When Na$_2$GaH$_5$ (I4$_1$/amd) is calculated with r2SCAN+rVV10, the unit-cell volume is 453.8 Å³, the number of formula units Z is 4 and the volume per atom is 14.18 Å³.
When InAl$_2$Sb$_3$ (P3m1) is calculated with optB88-vdW, the unit-cell volume is 195.3 Å³, the number of atoms in the cell is 6 and the volume per atom is 32.55 Å³.